DFT results

compound, symmetry, functional, remark, result
rhombohedral Zr-V-Fe compound Zr2V3Fe, R-3m, MACE-MPA-0 (machine-learned potential), -, "unit cell volume (hexagonal axes, 18 atoms) 288.5 Å³"
trigonal BaSb2O6, P-31m, revPBE, -, unit cell volume 151.1 Å³; number of formula units Z 1
hexagonal strontium calcium iodide SrCa2I6, P-6, r2SCAN meta-GGA, -, unit cell volume (9 atoms) 325.3 Å³
cubic palladium lead sulfide Pd3Pb2S2, I2_13, r2SCAN meta-GGA, -, unit cell volume (28 atoms) 591.4 Å³
NaBiRhO4, Imma, r2SCAN meta-GGA, -, unit cell volume (28 atoms) 398.7 Å³
tetragonal mercury zinc selenide Hg5Zn2Se7, I-4m2, Stillinger-Weber (force field), -, unit cell volume (28 atoms) 741.7 Å³
tetragonal tin sulfide SnS2, P4_2/nmc, r2SCAN+D3(BJ), -, unit cell volume 154.9 Å³; number of atoms in the cell 6
hexagonal sodium strontium antimonide NaSrSb, P-62m, r2SCAN+rVV10, -, unit cell volume 283.1 Å³; number of atoms in the cell 9
Mg5SnS4Te2, P3m1, MS0, -, unit cell volume 334.3 Å³; number of formula units Z 1
orthorhombic Pt5PdGe2Si, Amm2, DFT (PBEsol), -, unit cell volume (Z = 2) 266.9 Å³
trigonal Sc-Pd-Mg compound ScPd2Mg2, P-3m1, SCAN+rVV10, -, unit cell volume 94.97 Å³; number of atoms in the cell 5
monoclinic La6SbAs2Te3, C2/m, HSE06 hybrid DFT, -, unit cell volume (Z = 2) 777.0 Å³; volume per atom 32.37 Å³
orthorhombic dysprosium molybdenum boride DyMoB4, Pbam, r2SCAN+rVV10, -, unit cell volume 251.8 Å³; number of formula units Z 4
orthorhombic scandium vanadium boride ScVB4, Immm, r2SCAN+SOC, -, unit cell volume 105.2 Å³; number of atoms in the cell 12
cubic Ru-Rh-In-Sn compound RuRhInSn, F-43m, optB88-vdW, -, unit cell volume 279.7 Å³; number of formula units Z 4
rhombohedral rhenium osmium boride Re5Os2B4, R-3m, r2SCAN meta-GGA, -, unit cell volume (hexagonal axes) 382.5 Å³; number of atoms in the cell 33
monoclinic Bi3SbS3, P2_1/m, r2SCAN meta-GGA, -, unit cell volume 442.2 Å³; number of atoms in the cell 14
tetragonal Cu3SiTe4, I-42m, DFT (PBEsol), -, unit cell volume 401.1 Å³; number of formula units Z 2
tetragonal silver gallium aluminum oxide Ag2GaAlO4, I-4, CAM-B3LYP, -, unit cell volume 211.9 Å³; number of formula units Z 2
Cs2AuF, R-3m, r2SCAN+rVV10, -, unit cell volume (hexagonal axes) 407.4 Å³; number of atoms in the cell 12; volume per atom 33.95 Å³
rhombohedral magnesium bismuth titanium oxide MgBi2TiO6, R-3, DFT (PBEsol), -, "unit cell volume (hexagonal axes, Z = 3) 366.6 Å³"
FeInF6, R-3, r2SCAN+U, -, unit cell volume (hexagonal axes) 326.4 Å³; number of formula units Z 3; volume per atom 13.60 Å³
tetragonal Hf-Pd-Sn compound HfPd9Sn2, P4/mmm, r2SCAN meta-GGA, -, unit cell volume (12 atoms) 191.3 Å³
LaZnAl, P63mc, PET-MAD-S 1.6 (machine-learned potential), doubtful: it relaxed to a cell whose proportions differ from the given one's by over 8%, unit cell volume 143.5 Å³; number of atoms in the cell 6
orthorhombic Ni-Ag compound Ni7Ag, Fmm2, PET-OMat-S (machine-learned potential), -, unit cell volume (32 atoms) 372.9 Å³; volume per atom 11.65 Å³
tetragonal Sr-Pt-Ga compound SrPt2Ga2, P4/nmm, r2SCAN meta-GGA, -, unit cell volume (Z = 2) 197.6 Å³; volume per atom 19.76 Å³
orthorhombic copper cobalt vanadium oxide CuCo7V4O16, Pmm2, PBE+U, -, unit cell volume 306.6 Å³; number of formula units Z 1; volume per atom 10.95 Å³
Ga5P3As2, C2, GFN1-xTB (tight binding), -, unit cell volume 460.7 Å³; number of formula units Z 2
orthorhombic lanthanum neodymium iron oxide LaNdFe2O6, Pmc2_1, r2SCAN+U, -, unit cell volume 241.8 Å³; number of formula units Z 2
cubic Sr-Ca-Pd compound Sr3CaPd, Pm-3m, r2SCAN meta-GGA, -, unit cell volume 219.8 Å³; number of atoms in the cell 5
triclinic Mg4Sn3GeAs8, P1, DFT (PBEsol), -, unit cell volume 428.8 Å³; number of formula units Z 1
tetragonal barium aluminum oxide BaAl2O4, I4_1/a, DFT (PBEsol), -, unit cell volume 364.4 Å³; number of formula units Z 4